Simulation summary

Formula	Symmetry	Method	Theoretical gap's slope with the logarithm of the volume [eV]	Gap's slope with pressure [meV per GPa]	Theoretical least direct gap's slope with the logarithm of the volume [eV]
NaVTeO₆	#143	r2SCAN meta-GGA	-0.05	1.2	-0.44
alpha-Zr₂N₂S	-	r2SCAN+rVV10	-0.32	1.9	-0.76
TlHg₂SbTe₄	#166	r2SCAN+rVV10	-0.45	11.8	-1.48